compound	symmetry	functional	result
Hf5Zn intermetallic	#123	DFT (r2SCAN)	unscreened free-carrier plasma energy ħω_p 4.14 eV; minimum unscreened plasma energy over polarizations 2.91 eV; energy of the lowest-lying plasmon 16.51 eV; −ε′/ε″ (633 nm) 0.05; solar absorptance of an opaque sample 42 %; luminous transmittance T_lum for a 10 nm thin film 26 %
GdZrSb (gadolinium zirconium antimonide)	#139	r2SCAN+rVV10	unscreened free-carrier plasma energy ħω_p 3.44 eV; minimum unscreened plasma energy over polarizations 2.17 eV; energy of the lowest-lying plasmon 15.98 eV; solar absorptance of an opaque sample 50 %; luminous transmittance T_lum for a 10 nm thin film 35 %; hyperbolic bandwidth 0.00 eV
GdIrCu intermetallic	#74	DFT (r2SCAN)	unscreened free-carrier plasma energy ħω_p 3.62 eV; minimum unscreened plasma energy over polarizations 3.45 eV; energy of the lowest-lying plasmon 13.47 eV; solar absorptance of an opaque sample 41 %; luminous transmittance T_lum for a 10 nm thin film 19 %; hyperbolic bandwidth 0.00 eV
HfPt5Au2 intermetallic	#139	DFT (r2SCAN)	unscreened free-carrier plasma energy ħω_p 3.01 eV; minimum unscreened plasma energy over polarizations 2.88 eV; solar absorptance of an opaque sample 37 %; luminous transmittance T_lum for a 10 nm thin film 14 %; hyperbolic bandwidth 0.00 eV; average interband ε₂ between 800 and 2500 nm 57
La2Rh3IrGe4 (lanthanum rhodium iridium germanide)	#115	DFT (r2SCAN)	unscreened free-carrier plasma energy ħω_p 3.93 eV; minimum unscreened plasma energy over polarizations 3.11 eV; energy of the lowest-lying plasmon 14.12 eV; solar absorptance of an opaque sample 48 %; luminous transmittance T_lum for a 10 nm thin film 30 %; hyperbolic bandwidth 0.00 eV
Pt3Ga2Sn intermetallic	#11	DFT (r2SCAN)	unscreened free-carrier plasma energy ħω_p 5.15 eV; minimum unscreened plasma energy over polarizations 3.67 eV; energy of the lowest-lying plasmon 15.68 eV; −ε′/ε″ (633 nm) 0.28; solar absorptance of an opaque sample 40 %
Hf4GaAlC2	P-6m2	DFT (r2SCAN)	unscreened free-carrier plasma energy ħω_p 4.26 eV; minimum unscreened plasma energy over polarizations 2.14 eV; energy of the lowest-lying plasmon 17.76 eV; solar absorptance of an opaque sample 49 %; luminous transmittance T_lum for a 10 nm thin film 31 %; hyperbolic bandwidth 0.00 eV
K8SrTe6 (potassium strontium telluride)	#121	r2SCAN+rVV10	unscreened free-carrier plasma energy ħω_p 2.23 eV; minimum unscreened plasma energy over polarizations 0.34 eV; energy of the lowest-lying plasmon 1.86 eV; energy width of the transparent range above the plasmon 1.73 eV; solar absorptance of an opaque sample 74 %; luminous transmittance T_lum for a 10 nm thin film 97 %
LaMg2Pd2 intermetallic	#139	DFT (r2SCAN)	unscreened free-carrier plasma energy ħω_p 4.82 eV; minimum unscreened plasma energy over polarizations 4.75 eV; energy of the lowest-lying plasmon 9.80 eV; −ε′/ε″ (633 nm) 0.93; solar absorptance of an opaque sample 32 %; luminous transmittance T_lum for a 10 nm thin film 44 %
Sr2Cu7Al12 intermetallic	#147	DFT (r2SCAN)	unscreened free-carrier plasma energy ħω_p 4.53 eV; minimum unscreened plasma energy over polarizations 3.99 eV; energy of the lowest-lying plasmon 14.10 eV; −ε′/ε″ (633 nm) 0.35; solar absorptance of an opaque sample 31 %; luminous transmittance T_lum for a 10 nm thin film 18 %
Sc3CuGa3 intermetallic	#12	DFT (r2SCAN)	unscreened free-carrier plasma energy ħω_p 2.59 eV; minimum unscreened plasma energy over polarizations 2.02 eV; energy of the lowest-lying plasmon 14.17 eV; −ε′/ε″ (633 nm) 0.12; solar absorptance of an opaque sample 45 %; luminous transmittance T_lum for a 10 nm thin film 34 %
PdPtAg2	R3m	DFT (r2SCAN)	unscreened free-carrier plasma energy ħω_p 6.61 eV; minimum unscreened plasma energy over polarizations 5.40 eV; −ε′/ε″ (633 nm) 0.51; solar absorptance of an opaque sample 33 %; luminous transmittance T_lum for a 10 nm thin film 30 %; hyperbolic bandwidth 0.00 eV